Computed values

Crystal; Symmetry; Method; Result
BaIS; Immm; PET-MAD-S 1.6 (machine-learned potential); "lowest zone-center optical phonon frequency (negative if imaginary) 43.01 cm^-1; κl,avg (300 K) 1.901 W/mK; mean κ_lat of the monoisotopic crystal at room temperature 1.903 W/mK"
GeSbTe3; R3m; rVV10; lowest zone-center optical phonon frequency (negative if imaginary) 37.91 cm^-1
Ca2TaN3; C2/c; HSEsol; lowest zone-center optical phonon frequency (negative if imaginary) 108.3 cm^-1
O4Rb2SbTl; Imm2; r2SCAN+D3(BJ)-ATM; "lowest zone-center optical phonon frequency (negative if imaginary) -44.84 cm^-1; mean electronic dielectric constant ε∞ 3.388; long-wavelength index of refraction (isotropic average) 1.841"
GaPtSi; F-43m; PET-MAD-S 1.6 (machine-learned potential); lowest zone-center optical phonon frequency (negative if imaginary) 188.1 cm^-1
CdMgS3Zn; Cm; DFT (PBEsol); "lowest zone-center optical phonon frequency (negative if imaginary) 64.26 cm^-1; mean electronic dielectric constant ε∞ 5.404; long-wavelength index of refraction (isotropic average) 2.325"
Ge2La2MgZn; Immm; HSE06 hybrid DFT; lowest zone-center optical phonon frequency (negative if imaginary) 72.31 cm^-1
As6Ga4In3N; Cm; r2SCAN meta-GGA; lowest zone-center optical phonon frequency (negative if imaginary) 48.84 cm^-1